Simulation summary

Crystal	Symmetry	System	Functional	Remark	Surface energy σ [J/m^2]
PbYBiZrO6	P4bm, #100	(001) surface	r²SCAN+rVV10	may be polar	0.49